Computed values

Compound	Symmetry	Theory	Unit cell volume (Z = 2) [Å³]
C12H13Cl3N4O	P-1	r2SCAN+rVV10	696.3